When BaLi2SiO4 (space group P6_3cm, hexagonal) is calculated with r²SCAN, the mean on-site force constant Φii of Li is 87 N/m, the mean on-site force constant Φii of Ba is 104 N/m, the mean on-site force constant Φii of Si is 731 N/m and the mean on-site force constant Φii of O is 256 N/m.
We ran r²SCAN on the calcium tantalum oxide CaTa2O6 (space group C2/m, monoclinic) and found that its mean on-site force constant Φii of Ca is 107 N/m, its mean on-site force constant Φii of Ta is 635 N/m and its mean on-site force constant Φii of O is 251 N/m.
We ran r²SCAN on SrAgScSe2S (space group Cmcm) and found that its mean on-site force constant Φii of Ag is 81 N/m, its mean on-site force constant Φii of Sr is 55 N/m, its mean on-site force constant Φii of Sc is 78 N/m, its mean on-site force constant Φii of Se is 90 N/m and its mean on-site force constant Φii of S is 107 N/m.
When Ti4GeN3 (space group P6_3/mmc, hexagonal) is calculated with r²SCAN, the mean on-site force constant Φii of Ti is 218 N/m, the mean on-site force constant Φii of Ge is 119 N/m and the mean on-site force constant Φii of N is 241 N/m.
We ran r²SCAN on Zr11Os4 (space group Fm-3m) and found that its mean on-site force constant Φii of Zr is 135 N/m and its mean on-site force constant Φii of Os is 155 N/m.
We ran r²SCAN on Mg4NF5 (space group C2/m, monoclinic) and found that its mean on-site force constant Φii of Mg is 180 N/m, its mean on-site force constant Φii of N is 285 N/m and its mean on-site force constant Φii of F is 102 N/m.
When HfLaSbO6 (space group P-31c, trigonal) is calculated with r²SCAN, the mean on-site force constant Φii of La is 142 N/m, the mean on-site force constant Φii of Hf is 380 N/m, the mean on-site force constant Φii of Sb is 592 N/m and the mean on-site force constant Φii of O is 204 N/m.
When the barium yttrium indium selenide Ba2YInSe5 (space group Cmc2_1, orthorhombic) is calculated with r2SCAN+rVV10, the mean on-site force constant Φii of Ba is 68 N/m, the mean on-site force constant Φii of Y is 117 N/m, the mean on-site force constant Φii of In is 138 N/m and the mean on-site force constant Φii of Se is 89 N/m.